DFT results

[PET-MAD-S 1.6 (machine-learned potential)] RbSnScF6 (rubidium tin scandium fluoride) in #1 (remark: doubtful): formation energy = -3.38 eV/atom
[r2SCAN] MoPt2Si3 in Pmc21: formation energy = -0.65 eV/atom
[r2SCAN] EuDyAgS3 (europium dysprosium silver sulfide) in #12: formation energy = -1.87 eV/atom
[PET-OMat-S (machine-learned potential)] Mg-Ni-Ga compound MgNi2Ga in #225: formation energy = -0.33 eV/atom